First-principles data

We ran r2SCAN meta-GGA on TaCuGe [Pnma] and found that its interband imaginary permittivity ε″ at 3 eV is 15 and its interband imaginary permittivity ε″ at 5 eV is 11.
When RbBaCl3 [P4/mbm] is calculated with DFT (PBEsol), the CBM effective mass is 0.46 m_0.
When hexagonal Zr5Si3(0001)/cubic TiW(111) [bcc (111)] is calculated with r2SCAN+rVV10, the work of interfacial separation is 4.82 J m-2, the smallest cross-interface atomic separation is 2.53 Å and the work function difference (Zr5Si3 minus TiW) is -0.43 eV.
We ran r2SCAN+rVV10 on C5H16Cl2O9P2Zn [P-1] and found that its elastic stiffness constant C24 is 3.5 GPa, its elastic stiffness constant C25 is 3.9 GPa, its elastic stiffness constant C26 is 1.4 GPa, its elastic stiffness constant C34 is -3.9 GPa, its elastic stiffness constant C35 is -0.2 GPa and its elastic stiffness constant C36 is 2.2 GPa.
We ran MACE-MPA-0 (machine-learned potential) on tungsten disilicide [Fddd] and found that its lowest zone-centre optic mode frequency (negative when imaginary) is 128.6 cm^-1.
We ran r2SCAN meta-GGA on beta-MoO3 [P21/c] and found that its percent expansion of the a axis for 1% volume expansion is 0.29, its axial strain ε_b (%) at a volume strain of 1% is 0.51 and its percent change in lattice parameter c per 1% change in volume is 0.20.
We ran r2SCAN+rVV10 on Sc2CF2 [P-3m1] and found that its E above hull is 0.0 meV/atom, its E_coh is 6.31 eV atom⁻¹ and its mass density is 3.82 g cm⁻³.
We ran r2SCAN meta-GGA on Zn5Ga7 [C2/m] and found that its calculated energy band gap is 0.0 eV.
We ran HSE06 hybrid DFT on LaMnAl6 [P4/mmm] (on the lattice of SrMnAl6) and found that its calculated energy band gap is 0.0 eV.
When cubic SrHg(100)/orthorhombic BaGeO3(001) is calculated with r2SCAN+rVV10, the smallest cross-interface atomic separation is 2.42 Å and the interfacial dipole shift is 1.26 eV.
When Au2Ag8InSn [Cm] is calculated with PET-OMat-S (machine-learned potential), the bulk modulus is 80 GPa.
When the cubic SiC2N4(100)/tetragonal Ba2SnO4(001) heterojunction is calculated with r2SCAN+rVV10 with HSE06 band edges, the valence band offset (SiC2N4 relative to Ba2SnO4) is -0.621 eV and the conduction band offset (SiC2N4 relative to Ba2SnO4) is 0.520 eV.